We ran HSE06 on HgAs2 (Pna21) (remark: doubtful: two programs disagree under PBEsol) and found that its hole eff. mass (directional harmonic avg.) is 0.331 m_e.

When monoclinic AgGaSe2O8 (C2/m) (+2.4% strain applied along the [001] axis) is calculated with r²SCAN (remark: doubtful), the hole eff. mass (directional harmonic avg.) is 4.322 m_e.

When trigonal Li2BaCaSb2 (P-3m1) is calculated with r²SCAN+SOC, the hole eff. mass (directional harmonic avg.) is 0.185 m_e.

We ran r²SCAN+D3(BJ) on orthorhombic GaB3N2As2 (Imm2) (remark: doubtful) and found that its hole eff. mass (directional harmonic avg.) is 0.360 m_e.

We ran r²SCAN+D3(BJ) on rhombohedral Li4AgCl5 (R3m) and found that its hole eff. mass (directional harmonic avg.) is 2.627 m_e.

We ran PBEsol on AlVO4 (Cmcm) and found that its hole eff. mass (directional harmonic avg.) is 1.855 m_e, its VRH shear modulus G is 69.71 GPa, its Hill-averaged Young's modulus is 173.4 GPa, its ν (Hill average) is 0.244 and its polycrystalline P-wave velocity is 7.538 km s⁻¹.

When Be2HgZnS4 (P3m1) is calculated with PBEsol, the hole eff. mass (directional harmonic avg.) is 0.525 m_e, the VRH shear modulus G is 34.70 GPa, the Hill-averaged Young's modulus is 90.61 GPa, the elastic stiffness coefficient c11 is 114.8 GPa and the elastic stiffness coefficient c12 is 49.69 GPa.

We ran LAK on In2AlN3 (P3m1) (+0.5% uniaxial strain along [0001]) and found that its hole eff. mass (directional harmonic avg.) is 0.420 m_e.

When triclinic C46H26Br6N8O12 (P-1) (at 3 GPa) is calculated with vdW-DF2 (remark: doubtful), the hole eff. mass (directional harmonic avg.) is 3.329 m_e.

When La2YIn3S6 (C2/m) is calculated with PBEsol, the hole eff. mass (directional harmonic avg.) is 0.324 m_e.

When Ca2AlTaO6 (Fm-3m) is calculated with LDA, the hole eff. mass (directional harmonic avg.) is 1.095 m_e and the highest zone-center phonon frequency of the computed cell is 944.2 1/cm.

When lapieite (CuNiSbS3) (+0.5% isotropic strain within the (001) plane) is calculated with r²SCAN, the hole eff. mass (directional harmonic avg.) is 0.907 m_e, the energy difference ΔE with respect to the unstrained lattice is 0.199 meV per atom and the direction-averaged in-plane stress σip (positive for tension) is 0.462 GPa.

We ran LDA on rhombohedral Mg4Zn3O7 (R-3m) (at 8 GPa) and found that its hole eff. mass (directional harmonic avg.) is 1.154 m_e.

When BeZn3S4 (P-43m) is calculated with PBEsol, the hole eff. mass (directional harmonic avg.) is 0.453 m_e, the VRH shear modulus G is 40.23 GPa, the Hill-averaged Young's modulus is 103.9 GPa, the elastic stiffness coefficient c11 is 117.4 GPa, the elastic stiffness coefficient c12 is 65.86 GPa and the elastic stiffness coefficient c44 is 54.20 GPa.

We ran rev-vdW-DF2 on orthorhombic CN2OSe2 (P212121) (at 2 GPa) and found that its hole eff. mass (directional harmonic avg.) is 2.209 m_e.

We ran MS0 on trigonal CdMg7S6Se2 (P3m1) (+3% isotropic strain within the (0001) plane) and found that its hole eff. mass (directional harmonic avg.) is 0.762 m_e.

We ran r²SCAN on tetragonal Rb2Ba2BiSb (P-4m2) (remark: doubtful) and found that its hole eff. mass (directional harmonic avg.) is 1.645 m_e.

When hexagonal CaCdOS (P63mc) is calculated with SCAN, the hole eff. mass (directional harmonic avg.) is 0.564 m_e.

When RbKTl2Ag4Te4 (C2/m) is calculated with PBEsol (remark: doubtful: the gap is so narrow that the bands may be inverted), the hole eff. mass (directional harmonic avg.) is 0.423 m_e.

When rhombohedral PbBi2O4 (R-3m) is calculated with vdW-DF3-opt2, the hole eff. mass (directional harmonic avg.) is 1.372 m_e.

When tetragonal Rb2MgCdAs2 (P-4m2) is calculated with r²SCAN, the hole eff. mass (directional harmonic avg.) is 0.517 m_e.

When tetragonal CsClF (I4/mmm) is calculated with SOGGA (remark: doubtful), the hole eff. mass (directional harmonic avg.) is 5.402 m_e.

We ran r²SCAN+D3(BJ)-ATM on tetragonal Cs2RbTlCl4 (I4/mmm) and found that its hole eff. mass (directional harmonic avg.) is 0.842 m_e and its highest zone-center phonon frequency of the computed cell is 143.2 1/cm.

When tetragonal Mg2SiGeAs4 (I-4) is calculated with r²SCAN, the hole eff. mass (directional harmonic avg.) is 0.250 m_e.